DFT results

Bi₂MnGeS₆ (R3, no. 146); r2SCAN shifted to the HSE06 gap; n⊥c (λ = 589 nm) 3.04; refractive index n in the crystallographic c direction at λ = 589 nm 2.97